DFT results

* RuNiSi in F-43m: LDA conventional cell volume (Z = 4) 158.6 Å³, volume per atom 13.22 Å³
* NbMoO5 in Amm2: GGA-PBE conventional cell volume (14 atoms) 192.6 Å³
* KLiSeO<sub>4</sub> in Imm2: GGA-PBEsol conventional cell volume 261.2 Å³, number of formula units Z 2, volume per atom 18.66 Å³
* MgSc<sub>2</sub>ZrO<sub>6</sub> in R3: GGA-PBEsol conventional cell volume (hexagonal axes) 347.0 Å³, number of formula units Z 3
* BaBe<sub>2</sub>Sb<sub>2</sub> in I4/mmm: GGA-PBEsol conventional cell volume 235.5 Å³, number of atoms in the cell 10
* Ti<sub>3</sub>Rh in Cmcm: r²SCAN+SOC conventional cell volume 249.8 Å³, number of formula units Z 4
* fluorite-type PtGa2 in Fm-3m: r²SCAN conventional cell volume (12 atoms) 209.0 Å³
* Cs5F4Cl in C2/m: r²SCAN conventional cell volume (20 atoms) 599.8 Å³
* In<sub>2</sub>AsPS<sub>4</sub>Se<sub>4</sub> in C2: GGA-PBEsol conventional cell volume 626.9 Å³, number of formula units Z 2
* MgCd<sub>2</sub>ZnSe<sub>4</sub> in R3m: r²SCAN+D4 conventional cell volume (hexagonal axes) 632.2 Å³, number of formula units Z 3, volume per atom 26.34 Å³
* KHg<sub>2</sub>Cl<sub>5</sub> in P2<sub>1</sub>/m: r²SCAN+rVV10 conventional cell volume (Z = 2) 433.8 Å³, volume per atom 27.11 Å³
* Ni<sub>2</sub>Fe<sub>2</sub>Pd<sub>3</sub> in Cm: EAM (force field) conventional cell volume 181.8 Å³, number of atoms in the cell 14